DFT results

DFT (r2SCAN) predicts that the 99Ru Mössbauer spectrum of Zr2Ru5AlSi2 (P4/mbm) has a site-averaged isomer shift δ_IS (rel. to Ru metal) of -0.33 mm/s.